First-principles data

Within r2SCAN+D4, chalcopyrite LiInSe2 (remark: without LO-TO splitting) is found to have a highest Γ-point phonon frequency of 355 cm⁻¹. SrIr2O6 (P-31m, trigonal) (strained +3.6% in shear between [11-20] and [1-100]) was studied in SevenNet-0 (machine-learned potential) (remark: without LO-TO splitting), where its highest Γ-point phonon frequency equals 559 cm⁻¹. Sc3CoIn2 (P4/mmm, tetragonal) ((110) in-plane biaxial strain of +2.4%, no out-of-plane cell relaxation) was studied in PET-OMat-S (machine-learned potential) (remark: without LO-TO splitting), where its highest Γ-point phonon frequency equals 256 cm⁻¹. CsK4Cl5 (Immm, orthorhombic) was studied in PET-OMat-S (machine-learned potential) (remark: without LO-TO splitting), where its highest Γ-point phonon frequency equals 169 cm⁻¹. Within DFT (PBEsol), In5Zn (C2/m, monoclinic) (remark: without LO-TO splitting) is found to have a highest Γ-point phonon frequency of 127 cm⁻¹. Within DFT (PBEsol), VTaCN (P-6m2, hexagonal) (remark: without LO-TO splitting) is found to have a highest Γ-point phonon frequency of 751 cm⁻¹. Within DFT-LDA, Al2P (P-3m1, trigonal) (remark: without LO-TO splitting) is found to have a highest Γ-point phonon frequency of 363 cm⁻¹. MnFe2F8 (I-42m) was studied in r2SCAN+U (remark: without LO-TO splitting), where its highest Γ-point phonon frequency equals 569 cm⁻¹.